When KSbSe₂ (space group P1̄) is calculated with rev-vdW-DF2, the cell volume V is 489.0 Å³ and the number of atoms in the cell is 16.
We ran r2SCAN+rVV10 on Cu7Au (space group Fm-3m) and found that its cell volume V is 389.1 Å³, its number of atoms in the cell is 32 and its volume per atom is 12.16 Å³.
We ran LDA on Li2GeSiS4 (space group Fmm2) and found that its cell volume V is 604.6 Å³ and its number of formula units Z is 4.
We ran PBE on Zn2SnGeO6 (space group R3) and found that its cell volume V (hexagonal axes, 30 atoms) is 334.1 Å³.
When NaAg₂TlSe₂ (space group P3̄m1) is calculated with TPSSh, the cell volume V (6 atoms) is 146.1 Å³.
We ran r2SCAN+rVV10 on C₂₀H₁₀O₁₈Sm₂ (space group P1̄) and found that its cell volume V is 511.5 Å³, its number of atoms in the cell is 50 and its volume per atom is 10.23 Å³.
When C₂H₆Se₆ (space group P2₁/c) is calculated with r2SCAN+D3(BJ), the cell volume V is 520.4 Å³, the number of formula units Z is 2 and the volume per atom is 18.59 Å³.
When Ba₁₅GdMgSc₁₅O₄₀ (space group P1) is calculated with r2SCAN, the cell volume V (72 atoms) is 1114 Å³ and the volume per atom is 15.47 Å³.
When GeSb₂Se₄ (space group R3m) is calculated with rev-vdW-DF2, the cell volume V (hexagonal axes, Z = 3) is 545.9 Å³.
When Rb₂AuBrF₈ (space group Immm) is calculated with r2SCAN+rVV10, the cell volume V (Z = 2) is 394.8 Å³ and the volume per atom is 16.45 Å³.
When LiHgSi12 (space group P6/mmm) is calculated with r2SCAN, the cell volume V (14 atoms) is 405.7 Å³.
When Fe₂Pt₂PdNi₂ (space group C2/m) is calculated with PBEsol, the cell volume V is 178.6 Å³ and the number of atoms in the cell is 14.